Calculated properties

CaHfSb2 (R3m); HSE12; conventional cell volume (hexagonal axes) 340.9 Å³; number of atoms in the cell 12
Ra2Sc2O5 (Pbam); r²SCAN; conventional cell volume (18 atoms) 296.1 Å³
spinel cadmium indium sulfide; r²SCAN+rVV10; conventional cell volume (Z = 8) 1285 Å³; volume per atom 22.95 Å³
Hg3SiTe (Pmmm); MACE-MPA-0 (machine-learned potential); conventional cell volume (5 atoms) 133.5 Å³; volume per atom 26.69 Å³